Calculated properties

| crystal | symmetry | theory | result |
|---|---|---|---|
| F2I4Tl2U | C2/m | r2SCAN+U shifted to the HSE06 gap | n(589 nm) at 39° from c 2.02; n (λ = 589 nm, E at 39° to a) 2.14; refractive index n_b at 589 nm 2.17 |
| BiSnF5 | Cm | r²SCAN | Bi 6s PDOS per atom integrated over occupied states 1.9; occupied Bi 6s band centre relative to the VBM -8.59 eV; Bi 6p PDOS per atom integrated over occupied states 1.0; occupied Bi 6p band centre relative to the VBM -5.08 eV; Sn 5s PDOS per atom integrated over occupied states 1.8; occupied Sn 5s band centre relative to the VBM -3.04 eV |
| CLa2MgY | P4/mmm | r²SCAN | occupied C 2p band center relative to the Fermi level -1.66 eV |
| tetragonal TeO2 (100) on top of tetragonal La2O2Te (101) | - | r2SCAN+rVV10 | interfacial work of separation 0.92 J/m²; shortest nearest-neighbour distance across the interface 1.88 angstrom; interface dipole Δ 1.20 eV |